First-principles data

r²SCAN+rVV10 predicts that the rhombohedral PtTe(0001)/tetragonal AlInAs2(112) [zincblende (110)] interface has a smallest cross-interface atomic separation of 2.79 angstrom and an interface dipole of 0.10 eV.
r2SCAN meta-GGA predicts that K3CaZn2F9 in P-3m1, #164 has a computed band-gap energy of 5.5 eV.
r²SCAN+rVV10 with HSE06 band edges gives hydrogen at an interstitial site (H_i) in Na3SiSe4 in P21/c, #14 (in the growth limit that most favours this defect) a formation energy at the VBM for charge state +1 of 0.19 eV, a formation energy at the VBM for charge state 0 of 1.04 eV and a formation energy at the VBM for charge state -1 of 2.17 eV.
r²SCAN+rVV10 predicts that K8Bi2Se in Immm, #71 has a mean atoms-in-molecules (AIM) charge on K of 0.71 e, a mean atoms-in-molecules (AIM) charge on Bi of -2.05 e and a mean atoms-in-molecules (AIM) charge on Se of -1.60 e.
GGA-PBEsol gives Zr4RhGa(100) surface in I422, #97 (13.3-Å-thick slab) a work function φ of 3.5 eV.
HSE06 hybrid DFT predicts that BaNiUS3 in Cmcm, #63 has a computed smallest valence-to-conduction band separation at the same k-point of 1.04 eV.
HSE06+BSE predicts that Y2NbVO8 in I-4m2, #119 has a binding energy E_bind of the lowest momentum-direct exciton of 1.587 eV, a lowest bright exciton energy of 3.751 eV and a refractive index at λ = 589 nm from the Bethe–Salpeter equation of 2.074.
r²SCAN with HSE06 band edges predicts that As on Ga's site in Ga8SbAs7 in F-43m (site 16e at 0.13 0.13 0.13) (remark: further charges may be stable) has an ε(2+/1+) − E_v of 0.19 eV, an E_c − ε(2+/1+) of 0.72 eV, an ε(1+/0) − E_v of 0.56 eV and an E_c − ε(1+/0) of 0.35 eV.
r2SCAN meta-GGA gives Y3SbO7 in P-1, #2 (temperature: 600 K) an a-axis lattice thermal conductivity of 2.6 W/m·K, a LTC along the b-axis of 2.2 W/m·K and a κ_lat (c axis) of 2.7 W/m·K.
r2SCAN meta-GGA predicts that TiPd6Al5 in Immm has an ε_2 at 0.5 eV excluding the intraband (Drude) term of 89, an ε_2 at 0.75 eV excluding the intraband (Drude) term of 54, an ε_2 at 1 eV excluding the intraband (Drude) term of 38, an ε_2 at 1.25 eV excluding the intraband (Drude) term of 32, an ε_2 at 1.5 eV excluding the intraband (Drude) term of 27 and an ε_2 at 2 eV excluding the intraband (Drude) term of 15.
r2SCAN meta-GGA predicts that Y6SbS5 in C2/m, #12 has a Fermi-level DOS projected onto Y 4d orbitals (per eV per Y atom) of 0.66, a Fermi-level DOS projected onto Sb 5s orbitals (per eV per Sb atom) of 0.004, a Fermi-level DOS projected onto Sb 5p orbitals (per eV per Sb atom) of 0.15 and a Fermi-level DOS projected onto S 3p orbitals (per eV per S atom) of 0.064.
r2SCAN meta-GGA predicts that GdS2 in P21/c, #14 (temperature: 300 K) has a phonon frequency below which 50% of the heat is carried for a grain size of 100 nm of 65 cm^-1 and a phonon frequency below which 90% of the heat is carried for a grain size of 100 nm of 155 cm^-1.
r²SCAN+rVV10 predicts that Ni2CuBi4 in Cmcm has an EFG tensor eigenvalue V_zz for Cu of -6.44 ×10²¹ V/m², a Cu-site field-gradient asymmetry parameter of 0.12, a modulus of the copper nuclear quadrupole coupling e²Qq/h of 34.2 MHz and a highest ν_NQR(Cu) of 17.2 MHz.
r2SCAN meta-GGA gives Hf4NiGa in I422, #97 a hyperbolic bandwidth of 0.00 eV and a mean imaginary part of the interband dielectric function from 800 to 2500 nm of 55.
r2SCAN meta-GGA gives Tm2RuZn3 in R-3m, #166 a V/N of 17 Å³ per atom.
GAM predicts that NdAlSi2 in P-3m1, #164 (+2.4% (0001) biaxial strain, out-of-plane dimension fixed) has an electronic density of states near the Fermi level (within about 0.2 eV) of 2.260 states/eV per atom, a spin polarisation of the electronic states near the Fermi level of 88.08 %, a largest on-site spin moment of 3.526 μ_B, an energy relative to the unstrained structure of 12.28 meV per atom and a direction-averaged in-plane stress σ_ip (positive for tension) of 4.239 GPa.